Simulation summary

| compound | symmetry | functional | result |
|---|---|---|---|
| PdPtHfAl | F$\bar{4}$3m, cubic | DFT-PBEsol | unit cell volume (Z = 4) 258.3 Å³; volume per atom 16.15 Å³ |
| Nb3HfSi2Sn2 | P-6m2 | DFT-PBEsol | unit cell volume 307.1 Å³; number of atoms in the cell 16; volume per atom 19.20 Å³ |
| Cu$_2$Ca$_2$SbAs | P$\bar{6}$m2, hexagonal | DFT-HSE06 | unit cell volume 131.6 Å³; number of atoms in the cell 6; volume per atom 21.94 Å³ |
| LiTiIr2 | Cmcm | DFT-r2SCAN | unit cell volume (Z = 4) 214.9 Å³ |